Simulation summary

Formula & Space group & Case & Functional & Result \\
\hline
ZrTaGa & Fmmm & - & r2SCAN & energy above hull (E$_{hull}$) 51 meV atom⁻¹; crystal binding energy relative to isolated atoms 5.93 eV per atom; Fermi-level density of states 0.42 per eV per atom; unenhanced Sommerfeld coefficient γ 2.97 mJ/(mol K²); density ρ 10.36 g/cm3; formation energy with SOC -0.435 eV per atom \\
ordered Sn$_{0.125}$Ge$_{0.875}$Te & R3m & - & r2SCAN+rVV10 & constant-volume heat capacity at 50 K 26.4 J/(mol K); constant-volume heat capacity at 100 K 41.2 J/(mol K); constant-volume heat capacity at 200 K 47.4 J/(mol K); constant-volume heat capacity at 298 K 48.8 J/(mol K); constant-volume heat capacity at 600 K 49.6 J/(mol K); constant-volume heat capacity at 1000 K 49.8 J/(mol K) \\
Ru$_2$YP$_2$ & I4/mmm & strained +2.25% in shear between [100] and [001] & PBEsol+DMFT & Sommerfeld coefficient γ 4.745 mJ/(mol K²) \\
InAu$_3$Ag & P2$_1$/m & - & r2SCAN & energy above hull (E$_{hull}$) 40 meV atom⁻¹; crystal binding energy relative to isolated atoms 3.22 eV per atom; Fermi-level density of states 0.28 per eV per atom; unenhanced Sommerfeld coefficient γ 3.30 mJ/(mol K²); density ρ 14.8 g/cm3; formation energy with SOC -0.110 eV per atom \\